First-principles data

Within r2SCAN meta-GGA, Ti5Fe4Pt (P4/mmm) is found to have a Curie temperature of 1070 K, a mean field temperature of 1350 K and a Curie Weiss temperature of 1300 K.

Within r2SCAN meta-GGA, La1 O9 V3 (C222₁) is found to have a powder d of 1.90 pm/V, a largest d with pump and harmonic polarised alike of 2.60 pm/V and a Miller ratio of 0.100 pm/V.

Within r2SCAN meta-GGA, Cu2ZnO4 (I41/a) (at 300 K) is found to have a lattice thermal conductivity within one 100 nm grain (a) of 5.1 W/(m K), a lattice thermal conductivity within one 100 nm grain (b) of 5.1 W/(m K) and a lattice thermal conductivity within one 100 nm grain (c) of 6.6 W/(m K).

Cu1 Ga1 Pd2 (I4/mmm) was studied in r2SCAN meta-GGA, where its resistivity times mean free path along worst axis equals 14.1 ×10⁻¹⁶ Ω m².